Simulation summary

## Mg2Nb3VN6 (magnesium niobium vanadium nitride) in P6_3/mcm, no. 193, double counting: fixed, bands: pbesol, kelvin: 600
PBEsol+DMFT at 600 K with a fixed double counting results
magnetic-ion contribution to the states at the poorer edge of the DMFT gap (0 if there is no gap or a wide band sets it): 0.00 %

## Mg3Mn2O5 (magnesium manganese oxide) in R-3m, no. 166
PBEsol+DMFT at 600 K results
magnetic-ion contribution to the states at the poorer edge of the DMFT gap (0 if there is no gap or a wide band sets it): 0.00 %

## Ni-Pd compound NiPd5 in C2/m, no. 12, double counting: fixed, bands: pbesol, kelvin: 600
PBEsol+DMFT at 600 K with a fixed double counting results
magnetic-ion contribution to the states at the poorer edge of the DMFT gap (0 if there is no gap or a wide band sets it): 0.00 %

## MnTaTe2 (manganese tantalum telluride) in P3m1, no. 156, double counting: fixed, bands: r2scan, kelvin: 600
r2SCAN+DMFT at 600 K with a fixed double counting results
magnetic-ion contribution to the states at the poorer edge of the DMFT gap (0 if there is no gap or a wide band sets it): 0.00 %

## HoVO3 in Pnma
r2SCAN+DMFT at 600 K results
remark: 4f levels left out
magnetic-ion contribution to the states at the poorer edge of the DMFT gap (0 if there is no gap or a wide band sets it): 83 %

## ThFe2B2 (thorium iron boride) in I4/mmm, no. 139, double counting: fixed, bands: pbesol, kelvin: 600
PBEsol+DMFT at 600 K with a fixed double counting results
magnetic-ion contribution to the states at the poorer edge of the DMFT gap (0 if there is no gap or a wide band sets it): 0.00 %

## V3Fe2C2 (vanadium iron carbide) in I4/mmm, no. 139, double counting: fixed, bands: pbesol, kelvin: 600
PBEsol+DMFT at 600 K with a fixed double counting results
magnetic-ion contribution to the states at the poorer edge of the DMFT gap (0 if there is no gap or a wide band sets it): 0.00 %

## RbTiTe2 (rubidium titanium telluride) in C2/c, no. 15
PBEsol+DMFT at 600 K with a fixed double counting results
magnetic-ion contribution to the states at the poorer edge of the DMFT gap (0 if there is no gap or a wide band sets it): 0.00 %

## VMn2NiP2 (vanadium manganese nickel phosphide) in Pmc2_1, no. 26
PBEsol+DMFT at 600 K with a fixed double counting results
magnetic-ion contribution to the states at the poorer edge of the DMFT gap (0 if there is no gap or a wide band sets it): 0.00 %

## ScTi5N6 (scandium titanium nitride) in C2/m, no. 12
PBEsol+DMFT at 600 K results
magnetic-ion contribution to the states at the poorer edge of the DMFT gap (0 if there is no gap or a wide band sets it): 0.00 %

## MnAlB (manganese aluminum boride) in C2/m, no. 12
r2SCAN+DMFT at 600 K with a fixed double counting results
magnetic-ion contribution to the states at the poorer edge of the DMFT gap (0 if there is no gap or a wide band sets it): 0.00 %
mean persistent Mn moment (DMFT): 0.14 μ_B